{"compound": "monoclinic Ba3MnSb2O9(110) surface", "space_group": "#15", "system": "outermost layer half a plane of Ba2Mn2, subsurface O, from the bulk band edges", "method": "HSE06 hybrid DFT", "conduction band minimum below the vacuum level [eV]": 0.73}
{"compound": "monoclinic strontium tellurite", "space_group": "#5", "method": "r2SCAN meta-GGA", "Pugh ratio (K/G)": 1.96, "longitudinal wave velocity [km s⁻¹]": 3.59, "transverse elastic wave velocity v_t [km s⁻¹]": 1.98, "average speed of sound [km s⁻¹]": 2.21, "Θ_D [K]": 250, "minimum lattice thermal conductivity [W m-1 K-1]": 0.61}
{"compound": "Cs2PuCl4F2", "space_group": "C2/m", "method": "r2SCAN+U", "saturation magnetization [T]": 0.17}
{"compound": "monoclinic Ba3SrCa2Te6", "space_group": "#12", "method": "r2SCAN+rVV10", "electron effective mass in a direction tilted 25 degrees from the c axis [m0]": 0.37, "m_e* perpendicular to that axis [m0]": 0.38}
{"compound": "monoclinic Mn2O(PO4)", "space_group": "#15", "method": "r2SCAN+U", "Weiss temperature [K]": -125}
{"compound": "Y2Ir3Ge", "space_group": "P63/mmc", "method": "r2SCAN meta-GGA", "PDOS(E_F) of yttrium 4d orbitals per eV per atom of Y": 0.39, "PDOS(E_F) of iridium 5d orbitals per eV per atom of Ir": 0.62, "PDOS(E_F) of germanium 4s orbitals per eV per atom of Ge": 0.085, "PDOS(E_F) of germanium 4p orbitals per eV per atom of Ge": 0.41}
{"compound": "tetragonal Mg2CdZn2S5", "space_group": "#119", "method": "r2SCAN meta-GGA", "electronic part of the relative permittivity (ε_el)": 4.70, "lattice contribution to the permittivity ε_latt": 3.04, "refr. index": 2.17, "linear birefringence": 0.017, "sub-bandgap reflectance": 0.136, "α_e [Å³ per formula unit]": 28.8}
{"compound": "trigonal ZnPdTeO6", "space_group": "#163", "method": "r2SCAN shifted to the HSE06 gap", "optical absorption edge at 1 μm⁻¹ (direct transitions only) [eV]": 3.43, "computed absorption onset relative to the band gap [eV]": 0.18, "optical absorption edge at 10 μm⁻¹ (direct transitions only) [eV]": 3.69, "α_dir(589 nm) [per μm]": 0.00, "ideal solar cell efficiency for a 0.5 μm thick absorber with direct absorption only [%]": 1.6}
{"compound": "orthorhombic RhSbS", "space_group": "#29", "system": "Sb-121 Moessbauer spectrometry", "method": "r2SCAN meta-GGA", "Sb isomer shift relative to InSb [mm/s]": -0.13, "Sb Mössbauer quadrupole coupling constant e²qQ [mm/s]": -15.95, "EFG V_zz (Sb) [×10²¹ V/m²]": 36.4, "η of the EFG at Sb": 0.07}
{"compound": "orthorhombic In5P3Te3", "space_group": "#25", "method": "r2SCAN meta-GGA", "modulus of rigidity (G) [GPa]": 23, "E-modulus [GPa]": 58}
{"compound": "hexagonal Y3HfBi5", "space_group": "#193", "method": "r2SCAN+rVV10", "ε_1 at 633 nm": 9.4, "imaginary part of the relative permittivity at 633 nm": 25}
{"compound": "monoclinic SrV(AsO4)2(11-1) surface", "space_group": "#12", "system": "outermost layer O, subsurface As, O and O, from the bulk band edges", "method": "HSE06 hybrid DFT", "conduction band minimum below the vacuum level [eV]": 5.34}
{"compound": "LuDyO3", "space_group": "#206", "system": "random substitutional alloy", "method": "HSE06 hybrid DFT", "remark": "4f levels left out", "computed band gap [eV]": 5.40}
{"compound": "orthorhombic Ba2CaF6", "space_group": "#71", "system": "Ca antisite on the Ba site (CaBa), growth conditions giving the lowest defect formation energy", "method": "r2SCAN with HSE06 band edges", "remark": "further charges may be stable", "defect formation energy ΔH_D,q (q = 0, E_F = E_V) [eV]": 0.06}
{"compound": "monoclinic RbNa2Fe3(P2O7)2Cl", "space_group": "#15", "method": "r2SCAN+U", "E above hull [meV per atom]": 0.0, "calculated density [g/cm^3]": 3.49}
{"compound": "trigonal In2BNAs2", "space_group": "#156", "method": "DFT (PBEsol)", "V/N [Å3/atom]": 18.7}